PtNO2F6 (No. 65)
functional: HSE06+D3(BJ)
remark: doubtful: it relaxed to a cell whose proportions differ from the given one's by over 8%
lowest optical phonon at the zone centre (negative if imaginary): -553.4 cm⁻¹